DFT results

r²SCAN predicts that tetragonal Li₈N₂Se (I4₁md, tetragonal) (remark: signs depend on the cell's orientation) has a piezoelectric strain constant d15 of 17.1 pC/N, a piezoelectric strain constant d31 of 2.5 pC/N and a piezoelectric strain constant d33 of -2.5 pC/N. r²SCAN predicts that rhombohedral SrCaMg₂Ag₄ (R-3m, rhombohedral) has a mean Bader effective charge QB of Sr of 1.37 e, a mean Bader effective charge QB of Ca of 1.39 e, a mean Bader effective charge QB of Mg of 1.38 e and a mean Bader effective charge QB of Ag of -1.38 e. r2SCAN+rVV10 gives trigonal LiLa₃Y₃Al₃Te₂Se₁₂ (P3, trigonal) a formation energy of -1.74 eV/atom. r²SCAN predicts that scheelite SrWO₄(0 0 1) surface (I4₁/a, tetragonal) has a surface ionization potential of 7.52 eV. r2SCAN+rVV10 gives rhombohedral LaScTe₂ (R3m, rhombohedral) a worst-axis ρ0λ of 50.7 ×10⁻¹⁶ Ω m². r2SCAN+rVV10 predicts that monoclinic Ba₂SnS₄ (P2₁/c, monoclinic) has a principal EFG component Vzz at the Sn site of -4.16 ×10²¹ V/m² and a ηQ(Sn) of 0.26. r²SCAN predicts that orthorhombic NbO(AsO₄) (Pnma, orthorhombic) has a K0 of 117 GPa. PET-OMat-S (machine-learned potential) gives GdAgGa2Al (I-4m2) (remark: without LO-TO splitting) a top zone-centre optical mode of 253 1/cm. r2SCAN+rVV10 with HSE06 band edges gives interstitial W in I-Cu2WS4 (I-42m) a N_unpaired (q = +2) of 2, a N_unpaired (q = 0) of 0.00 and a N_unpaired (q = -1) of 1. r²SCAN gives tetragonal CdZnSi₂As₄ (I-4, tetragonal) (+1% biaxial strain in the (100) plane) a lowest optical phonon frequency at Γ (imaginary shown as negative) of 64.30 1/cm. r²SCAN gives orthorhombic Ho₃Pt (Pnma, orthorhombic) (remark: 4f levels left out) a D(EF) with spin-orbit interaction of 0.93 per eV per atom. r2SCAN with HSE06 band edges gives fluorine replacing oxygen in orthorhombic Sm(SeO₃)Cl (Pnma, orthorhombic) (site 4c at 0.25 0.25 0.81, in equilibrium with the phases into which the crystal would decompose) (remark: further charges may be stable) a defect formation energy at mid-gap of 1.71 eV.